crystal	space group	case	functional	remark	result
O1-nickel dioxide	P-3m1, no. 164	C_O center	HSE06 hybrid DFT	further charges may be stable	(-1/0) CTL above the VBM 1.61 eV; (-1/0) CTL below the CBM 0.87 eV
cubic Y2O3	Ia-3	Zn on Y's site	PBE0	the host may rearrange around Zn_Y(+1)	(0/+1) CTL above the VBM 1.20 eV